First-principles data

Formula; Space group; Case; Method; Remark; Result; experiment
magnesium zinc oxide Mg2ZnO3; No. 36; zinc-site vacancy (VZn), at the chemical potential limit most favorable to the defect; r2SCAN with HSE06 band edges; -; "formation energy E_f of the defect with charge +2 for a Fermi level at the top of the valence band 4.25 eV; formation energy E_f of the defect with charge -1 for a Fermi level at the top of the valence band 5.83 eV; formation energy E_f of the defect with charge -2 for a Fermi level at the top of the valence band 8.63 eV"; -
Co5Ni3; Cmmm; -; DFT-r2SCAN; -; compression modulus 219 GPa; -
zinc-blende gallium monoarsenide; No. 216; -; DFT-r2SCAN; -; "density 5.27 g cm⁻³; energy relative to competing phases -450 meV atom⁻¹; atomization energy per atom 3.30 eV/atom"; density 5.34 g/cm³ (single crystal), cohesive energy 3.18 eV per atom
intermetallic CaYSn2; No. 38; -; DFT-r2SCAN; -; N(EF) with SOC 0.61 per eV per atom; -
BaZn2Ga; R-3m; -; DFT-r2SCAN; -; "nearest-neighbour Zn–Ga distance 2.59 Å; nearest-neighbour Ba–Zn distance 3.48 Å"; -
lead holmium sulfide PbHo2S4; No. 62; -; DFT-HSE06; 4f levels left out; computed energy band gap 3.13 eV; -
gadolinium lutetium sulfide GdLuS3; No. 63; -; DFT-r2SCAN; -; "number of electrons in occupied 3p states per S atom 4.7; occupied S 3p band center relative to the valence band maximum -2.45 eV"; -
W3O7(PO4); P212121; -; DFT-r2SCAN; -; "N(EF) with SOC 0.12 per eV per atom; cohesive energy including spin-orbit coupling 6.16 eV/atom"; -